Simulation summary

Task: estimate the r2SCAN meta-GGA result for a neutral Bi vacancy in BiCu3S4 (space group I-42m) (Bi-rich).
Answer: formation energy of the unrelaxed defect 2.91 eV

Task: estimate the r2SCAN meta-GGA result for a neutral Pt-site vacancy (V_Pt) in orthorhombic CePtGe (space group Pmmn, orthorhombic) (4e (0.25, 0.6, 0.92), Pt-rich environment).
Answer: formation energy of the unrelaxed defect 2.46 eV

Q: What does r2SCAN meta-GGA give for a neutral Ba vacancy in BaMgGe (space group P4/nmm) (Ba-rich)?
A: The formation energy of the unrelaxed defect is 2.77 eV.